First-principles data

According to r2SCAN+rVV10, radium strontium iodide (RaSrI4) [R-3m] has an I 5p electron count per atom (filled states) of 5.7 and a DOS-weighted average of E − E_VBM over occupied I 5p states of -1.44 eV. According to r2SCAN+rVV10, Y3InS [Pnma] has an average Bader volume of Y of 19.9 Å³, an average Bader volume of In of 43.5 Å³ and an average Bader volume of S of 26.6 Å³.